Computed values

formula  space group  theory  result
TiMo2NbS8  P3m1  PBE+D3(BJ)  unit cell volume (Z = 1) 213.9 Å³
Ti3MoAl2 intermetallic  P4/mmm  PET-OMat-S (machine-learned potential)  volume of the conventional unit cell 97.36 Å³; number of formula units Z 1
rutile GeO2  P42/mnm  r²SCAN  cell volume (Z = 2) 55.86 Å³
InGaBN3  P3m1  PET-OMAD-S (machine-learned potential)  volume of the unit cell 64.78 Å³; number of atoms in the cell 6
Fe3O2F5  C2  r2SCAN+U  unit cell volume (Z = 4) 453.6 Å³; volume per atom 11.34 Å³
ScGa7N8  Cm  r²SCAN  unit-cell volume 375.7 Å³; number of formula units Z 2
TlCdAsSe3  Pmn21  r²SCAN  unit cell volume 745.9 Å³; number of atoms in the cell 24
WCo5 intermetallic  Amm2  GGA-PBEsol  unit cell volume (12 atoms) 133.1 Å³
kesterite-type Cu2ZnSnSe4  -  GGA-PBEsol  unit cell volume (Z = 2) 363.6 Å³
Ba2SeTe  R3m  PBEsol+D3  conventional cell volume (hexagonal axes) 452.6 Å³; number of formula units Z 3
indium titanium nitride (In2TiN3)  Cmmm  r2SCAN-L  unit cell volume 286.3 Å³; number of formula units Z 4
Er3Pd2ZnAl3 intermetallic  P-62m  GGA-PBE  unit cell volume (9 atoms) 177.4 Å³; volume per atom 19.71 Å³
NaAuO  Cmme  MACE-MPA-0 (machine-learned potential)  unit-cell volume (12 atoms) 232.1 Å³
sodium scandium oxide (NaScO2)  R-3m  r²SCAN  conventional cell volume (hexagonal axes) 169.5 Å³; number of formula units Z 3
SnGe2Si3N8  Pm  MACE-MPA-0 (machine-learned potential)  volume of the conventional unit cell 170.5 Å³; number of formula units Z 1
cesium yttrium beryllium telluride (CsYBeTe3)  Cmcm  r2SCAN+rVV10  cell volume V (Z = 4) 831.4 Å³
Na5AuBr3Cl  Cm  PET-MAD-S 1.6 (machine-learned potential)  volume of the unit cell 508.5 Å³; number of formula units Z 2
MnCoS2  R-3m  PET-OMat-S (machine-learned potential)  cell volume (hexagonal axes, Z = 3) 178.0 Å³; volume per atom 14.84 Å³
Pt2NiAl3 intermetallic  R3m  r2SCAN+rVV10  conventional cell volume (hexagonal axes, 18 atoms) 293.9 Å³; volume per atom 16.33 Å³
SiSe  Cmc21  HSE06+D3(BJ)  unit cell volume 185.8 Å³; number of formula units Z 4
RbAu3Si  R3m  SevenNet-0 (machine-learned potential)  unit cell volume (hexagonal axes, 15 atoms) 367.8 Å³
Sc12Ga2AlZn intermetallic  Imm2  r²SCAN  unit cell volume 680.5 Å³; number of atoms in the cell 32
aluminum indium nitride (Al5InN6)  P31m  RPBE  unit cell volume (Z = 1) 139.2 Å³
Li2HOI  Pnma  MACE-MPA-0 (machine-learned potential)  cell volume V (Z = 4) 405.9 Å³
BaCu2GeS4  P3121  RPBE  unit-cell volume 553.2 Å³; number of formula units Z 3
trirutile-type NiTa2O6  -  SevenNet-0 (machine-learned potential)  unit cell volume (18 atoms) 209.8 Å³
Cu3Au-type Pt3Pb  -  r2SCANh  cell volume (Z = 1) 67.92 Å³; volume per atom 16.98 Å³
sodium zinc aluminum sulfide (NaZn2AlS4)  I-42m  r²SCAN  volume of the conventional unit cell (Z = 2) 337.0 Å³
Y2CI2  P-3m1  rVV10  cell volume V 136.9 Å³; number of atoms in the cell 5
CsRbK2Na4Se4  I4mm  r²SCAN  unit-cell volume 737.9 Å³; number of formula units Z 2; volume per atom 30.75 Å³
Ra2P2S6  P21/c  r2SCAN+rVV10  cell volume 525.4 Å³; number of formula units Z 2; volume per atom 26.27 Å³
lanthanum chromium oxide (LaCrO3)  Pnma  r2SCAN+U  cell volume (Z = 4) 235.8 Å³; volume per atom 11.79 Å³